Calculated properties

B19 IrMo | r²SCAN | n(Mo 4d) per atom summed over filled states 5.2 | normalized first moment of the occupied Mo 4d projected density of states about EF -2.78 eV | n(Ir 5d) per atom summed over filled states 7.8 | normalized first moment of the occupied Ir 5d projected density of states about EF -3.47 eV
PdBa2 in P6_3mc | r2SCAN+rVV10 | n(Ba 5p) per atom summed over filled states 6.0 | normalized first moment of the occupied Ba 5p projected density of states about EF -14.30 eV | n(Pd 4d) per atom summed over filled states 9.7 | normalized first moment of the occupied Pd 4d projected density of states about EF -3.00 eV
ScAgGa in C2/m | r²SCAN | n(Sc 3d) per atom summed over filled states 1.8 | normalized first moment of the occupied Sc 3d projected density of states about EF -1.77 eV | n(Ag 4d) per atom summed over filled states 9.7 | normalized first moment of the occupied Ag 4d projected density of states about EF -5.40 eV | n(Ga 4s) per atom summed over filled states 1.2 | normalized first moment of the occupied Ga 4s projected density of states about EF -6.77 eV
Ta3MnBa4O12 in Im-3m | r2SCAN+U | n(O 2p) per atom summed over filled states 5.0 | normalized first moment of the occupied O 2p projected density of states about EF -5.82 eV
LaIrGeSi2 in I4mm | r²SCAN | n(Ge 4s) per atom summed over filled states 1.3 | normalized first moment of the occupied Ge 4s projected density of states about EF -8.90 eV | n(Ge 4p) per atom summed over filled states 2.7 | normalized first moment of the occupied Ge 4p projected density of states about EF -3.58 eV | n(Si 3p) per atom summed over filled states 2.5 | normalized first moment of the occupied Si 3p projected density of states about EF -4.07 eV
Mg3Pd2Au in P4/mmm | r²SCAN | n(Pd 4d) per atom summed over filled states 9.7 | normalized first moment of the occupied Pd 4d projected density of states about EF -3.17 eV | n(Au 5d) per atom summed over filled states 9.8 | normalized first moment of the occupied Au 5d projected density of states about EF -5.16 eV
Pd3Hf3Sb4 in I-43d | r²SCAN | n(Sb 5p) per atom summed over filled states 3.6 | centre of gravity of the occupied Sb 5p states with respect to the top of the valence band -3.14 eV
SrK6Cl8 in Fm-3m | r2SCAN+rVV10 | n(K 3p) per atom summed over filled states 6.0 | centre of gravity of the occupied K 3p states with respect to the top of the valence band -10.77 eV | n(Cl 3p) per atom summed over filled states 5.8 | centre of gravity of the occupied Cl 3p states with respect to the top of the valence band -0.46 eV
NbFe2Ge in Fm-3m | r²SCAN | n(Ge 4p) per atom summed over filled states 3.1 | normalized first moment of the occupied Ge 4p projected density of states about EF -4.65 eV
Au3LaSi in I4mm | r²SCAN | n(La 5d) per atom summed over filled states 2.1 | normalized first moment of the occupied La 5d projected density of states about EF -2.83 eV | n(La 4f) per atom summed over filled states 0.2 | normalized first moment of the occupied La 4f projected density of states about EF -2.36 eV | n(Au 5d) per atom summed over filled states 9.6 | normalized first moment of the occupied Au 5d projected density of states about EF -5.01 eV
CoPd2Cu in R-3m | r²SCAN | n(Co 3d) per atom summed over filled states 7.6 | normalized first moment of the occupied Co 3d projected density of states about EF -2.82 eV | n(Pd 4d) per atom summed over filled states 9.3 | normalized first moment of the occupied Pd 4d projected density of states about EF -3.18 eV | n(Cu 3d) per atom summed over filled states 9.8 | normalized first moment of the occupied Cu 3d projected density of states about EF -2.46 eV
SnInTl2Br5 in Cmc2_1 | r2SCAN+rVV10 | n(Sn 5s) per atom summed over filled states 2.0 | centre of gravity of the occupied Sn 5s states with respect to the top of the valence band -5.32 eV | n(Sn 5p) per atom summed over filled states 1.4 | n(Br 4p) per atom summed over filled states 5.3 | centre of gravity of the occupied Br 4p states with respect to the top of the valence band -2.50 eV
C16H6Cu2N16 in P2_1/c | r2SCAN+rVV10 | n(H 1s) per atom summed over filled states 0.6 | centre of gravity of the occupied H 1s states with respect to the top of the valence band -6.29 eV
FeMnSrAs2 in I-4m2 | r²SCAN | n(Mn 3d) per atom summed over filled states 5.7 | normalized first moment of the occupied Mn 3d projected density of states about EF -2.87 eV | n(Fe 3d) per atom summed over filled states 6.6 | normalized first moment of the occupied Fe 3d projected density of states about EF -3.04 eV | n(As 4s) per atom summed over filled states 1.7 | normalized first moment of the occupied As 4s projected density of states about EF -11.29 eV
HfTaIr2 in P4/mmm | r²SCAN | n(Hf 5d) per atom summed over filled states 3.0 | normalized first moment of the occupied Hf 5d projected density of states about EF -3.15 eV | n(Ta 5d) per atom summed over filled states 3.9 | normalized first moment of the occupied Ta 5d projected density of states about EF -3.22 eV | n(Ir 5d) per atom summed over filled states 7.9 | normalized first moment of the occupied Ir 5d projected density of states about EF -3.51 eV
InGeSbO6 in P4_2nm | r²SCAN | n(In 5s) per atom summed over filled states 0.5 | centre of gravity of the occupied In 5s states with respect to the top of the valence band -5.51 eV | n(In 5p) per atom summed over filled states 0.7 | centre of gravity of the occupied In 5p states with respect to the top of the valence band -3.68 eV | n(Ge 4s) per atom summed over filled states 0.6 | centre of gravity of the occupied Ge 4s states with respect to the top of the valence band -8.12 eV
Mo6PtGe in Pm-3 | r²SCAN | n(Mo 4d) per atom summed over filled states 5.2 | normalized first moment of the occupied Mo 4d projected density of states about EF -2.80 eV | n(Pt 5d) per atom summed over filled states 8.7 | normalized first moment of the occupied Pt 5d projected density of states about EF -4.48 eV | n(Ge 4s) per atom summed over filled states 1.2 | normalized first moment of the occupied Ge 4s projected density of states about EF -10.08 eV
MnWYSi2 in I-4m2 | r²SCAN | n(Si 3p) per atom summed over filled states 3.1 | normalized first moment of the occupied Si 3p projected density of states about EF -3.56 eV
NiBaSbH2 in P6_3/mmc | r²SCAN | n(Sb 5p) per atom summed over filled states 4.1 | normalized first moment of the occupied Sb 5p projected density of states about EF -2.20 eV | n(H 1s) per atom summed over filled states 1.3 | normalized first moment of the occupied H 1s projected density of states about EF -4.43 eV
NiAgAu2 in P4/mmm | r²SCAN | n(Ni 3d) per atom summed over filled states 8.9 | normalized first moment of the occupied Ni 3d projected density of states about EF -1.20 eV | n(Ag 4d) per atom summed over filled states 9.9 | normalized first moment of the occupied Ag 4d projected density of states about EF -4.62 eV | n(Au 5d) per atom summed over filled states 9.7 | normalized first moment of the occupied Au 5d projected density of states about EF -4.54 eV
Zn6MgCa12 in Im-3 | r²SCAN | n(Zn 3d) per atom summed over filled states 10 | normalized first moment of the occupied Zn 3d projected density of states about EF -7.38 eV
TaInPdO6 in P4_2nm | r²SCAN | n(Ta 5d) per atom summed over filled states 2.3 | centre of gravity of the occupied Ta 5d states with respect to the top of the valence band -4.08 eV | n(O 2p) per atom summed over filled states 4.9 | centre of gravity of the occupied O 2p states with respect to the top of the valence band -2.89 eV
ordered Mn2Ga0.5Al0.5C in P-6m2 | r²SCAN | n(Mn 3d) per atom summed over filled states 5.6 | normalized first moment of the occupied Mn 3d projected density of states about EF -2.83 eV | n(Ga 4s) per atom summed over filled states 1.2 | normalized first moment of the occupied Ga 4s projected density of states about EF -6.85 eV | n(Ga 4p) per atom summed over filled states 2.4 | normalized first moment of the occupied Ga 4p projected density of states about EF -3.97 eV
PuYPbO6 in P-31c | r2SCAN+U | n(Pb 6s) per atom summed over filled states 1.8 | centre of gravity of the occupied Pb 6s states with respect to the top of the valence band -5.40 eV | n(Pb 6p) per atom summed over filled states 0.8 | centre of gravity of the occupied Pb 6p states with respect to the top of the valence band -3.25 eV | n(Y 4d) per atom summed over filled states 1.1 | centre of gravity of the occupied Y 4d states with respect to the top of the valence band -2.75 eV